Calculated properties

CoGe<sub>2</sub>MnSc (I-4m2) / DFT-r2SCAN / average Bader charge of Sc: 1.58 e / average Bader charge of Mn: 0.47 e / average Bader charge of Co: -0.25 e / average Bader charge of Ge: -0.90 e